Calculated properties

Calculations on Mg2TaN3 (Cmc21) with r2SCAN yield a largest coupling of a longitudinal thickness vibration of 15.6 %, a largest longitudinal piezoelectric strain coefficient of 25.0 pC/N, a largest longitudinal piezoelectric stress coefficient of 1.57 C/m², a largest transverse coefficient e31,f of a clamped film of 1.76 C/m², a largest longitudinal piezoelectric voltage coefficient of 176.3 mV m/N and a largest harvesting figure e31,f²/ε of 28.0 GPa.